Computed values

Calculations on tetragonal MnFe3Al4 [P4/mmm] with r²SCAN yield a net moment per formula unit of 0.52 μB.

With r2SCAN+rVV10, we obtain for beta-GeSe2 [P21/c] a net moment per formula unit of 0.00 μB.

With r²SCAN, we obtain for rhombohedral MgFe2S4 [R3m] a net moment per formula unit of 0.00 μB.

Calculations on W2Be10C7 [R3m] with r²SCAN yield a net moment per formula unit of 0.00 μB.

Calculations on orthorhombic Rb3SbTe4 [Pnma] with r2SCAN+rVV10 yield a net moment per formula unit of 0.00 μB.

With r2SCAN+rVV10, we obtain for tetragonal CsTlBr4 [I41/a] a net moment per formula unit of 0.00 μB.

With WC, we obtain for tetragonal Cr3CoAl4 [P4/mmm] (remark: another spin order may be lower) a net moment per formula unit of 7.63 μB.

Calculations on rhombohedral Hf2SCl2 [R-3m] with r2SCAN+rVV10 yield a net moment per formula unit of 0.00 μB.

Calculations on VF4 [I4/mmm] with r2SCAN+U+rVV10 yield a net moment per formula unit of 0.00 μB.

Calculations on orthorhombic In2CrTeO8 [Cmmm] with HSE06 (remark: other calculations of this phase find no net moment) yield a net moment per formula unit of 2.00 μB.

Calculations on tetragonal Zr8Rh7Bi8 [P-42m] with r²SCAN yield a net moment per formula unit of 0.00 μB.

Calculations on monoclinic Mn3O2S [Cc] with PBE yield a net moment per formula unit of 0.00 μB.

With PBEsol, we obtain for C15 Laves phase BaRh2 (remark: doubtful) a net moment per formula unit of 0.09 μB.

Calculations on monoclinic ScZr4N [C2/c] with r²SCAN yield a net moment per formula unit of 0.00 μB.

Calculations on GdCuO2 [R-3m] with HSE06 (remark: other calculations of this phase find no net moment) yield a net moment per formula unit of 7.0 μB.

Calculations on tetragonal UOsGa5 [P4/mmm] with HSE06 yield a net moment per formula unit of 0.00 μB.

With r²SCAN, we obtain for tetragonal BaPdSnSe4 [I4/mcm] a net moment per formula unit of 0.00 μB.

With r2SCANh, we obtain for Be8Cd8Sn16AsP31 [P1] a net moment per formula unit of 0.00 μB.

With r2SCAN+U, we obtain for orthorhombic Sr2YCu2MnO7 [Ima2] a net moment per formula unit of 4.00 μB.

With r²SCAN, we obtain for ScZrPt2SnBi [P-4m2] a net moment per formula unit of 0.00 μB.

Calculations on NbMoS3 [P6322] with r²SCAN yield a net moment per formula unit of 0.00 μB.

Calculations on rhombohedral Li4MgGa2 [R-3m] with r²SCAN yield a net moment per formula unit of 0.00 μB.

With HSE06, we obtain for La2LuCl9 [Cmcm] a net moment per formula unit of 0.00 μB.

Calculations on orthorhombic RbMnScSe3 [Cmcm] with r2SCAN+rVV10 yield a net moment per formula unit of 0.00 μB.